Within r²SCAN, BaZn2Sn2 (P4/nmm) is found to have a unit cell volume of 256.5 Å³, a number of formula units Z of 2 and a volume per atom of 25.65 Å³.
cubic BaZrO3 (Pm-3m) was studied in r²SCAN, where its unit cell volume equals 74.36 Å³ and its number of atoms in the cell equals 5.
Within MACE-MPA-0+D3(BJ) (machine-learned potential), In5GaAs6 (Pm) is found to have a unit cell volume (12 atoms) of 333.3 Å³.
Within GGA-PBEsol, YSc2Ir3 (P4/mmm) is found to have a unit cell volume of 103.4 Å³, a number of atoms in the cell of 6 and a volume per atom of 17.23 Å³.
Within r²SCAN, Ag2Zn2In2Te3Se3 (P1) is found to have a unit cell volume of 348.9 Å³ and a number of atoms in the cell of 12.
Ga2AlSbAs2 (P3m1) was studied in PET-OMAD-S (machine-learned potential), where its unit cell volume (6 atoms) equals 149.0 Å³.
Within r²SCAN, LiCaP (P6_3mc) is found to have a unit cell volume (Z = 8) of 455.0 Å³.
HfWO5 (Pm) was studied in GGA-PBEsol, where its unit cell volume equals 95.25 Å³ and its number of atoms in the cell equals 7.
Within MACE-MPA-0 (machine-learned potential), Ta4CBr (P4mm) is found to have a unit cell volume of 102.0 Å³, a number of atoms in the cell of 6 and a volume per atom of 17.00 Å³.
antiperovskite Sc3SnC was studied in PET-OMat-S (machine-learned potential), where its unit cell volume (Z = 1) equals 93.26 Å³.
Li2Cd4PtNi (R-3m) was studied in PET-OMat-S (machine-learned potential), where its unit cell volume (hexagonal axes) equals 405.9 Å³, its number of atoms in the cell equals 24 and its volume per atom equals 16.91 Å³.
BaAlSiH (P3m1) was studied in GGA-PBE, where its unit cell volume equals 84.94 Å³ and its number of atoms in the cell equals 4.
Within r²SCAN, NaY2OF5 (I-4m2) is found to have a unit cell volume of 235.1 Å³, a number of atoms in the cell of 18 and a volume per atom of 13.06 Å³.
Within GFN1-xTB (tight binding), WMoSe4 (Cm) (remark: doubtful: it relaxed to a cell whose proportions differ from the given one's by over 8%) is found to have a unit cell volume of 230.5 Å³ and a number of formula units Z of 2.
Within LDA, AgAlS2 (P3m1) is found to have a unit cell volume of 69.54 Å³ and a number of formula units Z of 1.
1T-PdSe2 was studied in HSE, where its unit cell volume (3 atoms) equals 61.11 Å³ and its volume per atom equals 20.37 Å³.